DFT results

At the r2SCAN+U level, Cu2Mn3O8 (C2/m) (at 300 K) shows a median free path (heat carriers) of 65 nm, a median speed (heat carriers) of 3.8 km/s and a median lifetime (heat carriers) of 15 ps.

At the r2SCAN meta-GGA level, eta-W3Co3C shows an electrons per atom (filled shells, W 5d) of 5.0, a band centre from the Fermi level (filled shells, W 5d) of -3.33 eV, an electrons per atom (filled shells, Co 3d) of 7.7, a band centre from the Fermi level (filled shells, Co 3d) of -2.79 eV, an electrons per atom (filled shells, C 2p) of 3.3 and a band centre from the Fermi level (filled shells, C 2p) of -5.55 eV.